Computed values

cubic Sr(NO3)2 in Pa-3, vacancy on the oxygen sublattice (V_O)
functional: r2SCAN with HSE06 band edges
zero phonon line (electron capture at charge +1): 4.47 eV
relaxation energy (electron capture at charge +1): 1.60 eV
mean phonon energy (electron capture at charge +1): 117 meV
classical barrier to nonradiative capture (electron capture at charge +1): 1.29 eV
emission peak if radiative (electron capture at charge +1): 2.87 eV
emission width at 300 K (electron capture at charge +1): 1.03 eV

InAsS4 in I-4, As on In's site
functional: r2SCAN+rVV10 with HSE06 band edges
zero phonon line (electron capture at charge +1): 2.08 eV
relaxation energy (electron capture at charge +1): 0.66 eV
mean phonon energy (electron capture at charge +1): 32 meV
lower bound on the Huang Rhys factor (electron capture at charge +1): 20.6
classical barrier to nonradiative capture (electron capture at charge +1): 0.75 eV
emission peak if radiative (electron capture at charge +1): 1.41 eV

monoclinic MgHgSe2 in Cm, vacancy on the mercury sublattice (V_Hg), Wyckoff position 2a (0.75, 0, 0.24)
functional: r2SCAN+rVV10 with HSE06 band edges
zero phonon line (electron capture at charge -1): 0.56 eV
relaxation energy (electron capture at charge -1): 0.47 eV
mean phonon energy (electron capture at charge -1): 27 meV
lower bound on the Huang Rhys factor (electron capture at charge -1): 17.5
classical barrier to nonradiative capture (electron capture at charge -1): 0.00 eV

orthorhombic Mg4Te3S in Pmn2_1, vacancy on the tellurium sublattice (V_Te), Wyckoff position 2a (0, 0.16, 0.61)
functional: r2SCAN+rVV10 with HSE06 band edges
remark: further charges may be stable
zero phonon line (hole capture at charge 0): 1.79 eV
emission width at 300 K (hole capture at charge 0): 0.59 eV

Zn3BeTe4 in P-43m, Zn on Te's site
functional: r2SCAN+rVV10 with HSE06 band edges
zero phonon line (electron capture at charge 0): 1.43 eV
relaxation energy (electron capture at charge 0): 0.35 eV
mean phonon energy (electron capture at charge 0): 26 meV
lower bound on the Huang Rhys factor (electron capture at charge 0): 13.5
classical barrier to nonradiative capture (electron capture at charge 0): 0.83 eV
emission peak if radiative (electron capture at charge 0): 1.08 eV

Ti2Ni2AlBi in I-42d, Al vacancy
functional: r2SCAN with HSE06 band edges
zero phonon line (electron capture at charge +2): 0.36 eV
relaxation energy (electron capture at charge +2): 0.10 eV
mean phonon energy (electron capture at charge +2): 21 meV
lower bound on the Huang Rhys factor (electron capture at charge +2): 4.8
classical barrier to nonradiative capture (electron capture at charge +2): 0.17 eV
emission peak if radiative (electron capture at charge +2): 0.26 eV

tetragonal AgCuCdSiSe4 in I-4, phosphorus atom occupying a silicon lattice site (P_Si)
functional: r2SCAN with HSE06 band edges
zero phonon line (hole capture at charge 0): 1.13 eV
relaxation energy (hole capture at charge 0): 0.27 eV
mean phonon energy (hole capture at charge 0): 20 meV
lower bound on the Huang Rhys factor (hole capture at charge 0): 13.8
classical barrier to nonradiative capture (hole capture at charge 0): 0.68 eV
emission peak if radiative (hole capture at charge 0): 0.86 eV

orthorhombic Rb2AgNbS4 in Fddd, nitrogen atom occupying a sulfur lattice site (N_S)
functional: r2SCAN+rVV10 with HSE06 band edges
remark: further charges may be stable
zero phonon line (electron capture at charge 0): 1.82 eV
relaxation energy (electron capture at charge 0): 0.40 eV
mean phonon energy (electron capture at charge 0): 42 meV
lower bound on the Huang Rhys factor (electron capture at charge 0): 9.4
classical barrier to nonradiative capture (electron capture at charge 0): 1.29 eV
emission peak if radiative (electron capture at charge 0): 1.43 eV